Calculated properties

Crystal; Symmetry; Case; Theory; Surface energy [J/m^2]
Tl₂AlF₅; No. 63; (010) surface, terminated by a half-occupied layer of Tl over F; r2SCAN meta-GGA; 0.17